Calculated properties

compound; functional; remark; electron Schottky barrier [eV]; hole Schottky barrier [eV]
Ni2Ge/InGaAs2(001) interface; r2SCAN with HSE06 band edges; "this method failed a lab check: a barrier's change between two contacts on one III–V crystal; this method failed a lab check: a barrier's change between two nitrides or other such compounds on Si or Ge"; 0.144; 0.375
Au5Sn/diamond(110) interface; r2SCAN with HSE06 band edges; this method failed its lab check; 3.89; 1.41
HfGe/3C-SiC(001) interface; r2SCAN with HSE06 band edges; this method failed its lab check; 0.35; 1.87
TiN(100) (Fm-3m) on a La4O4Se3(100) (Amm2) substrate; r2SCAN+rVV10 with HSE06 band edges; this method failed a lab check: a barrier's change between two metals on one substrate; 0.693; 1.54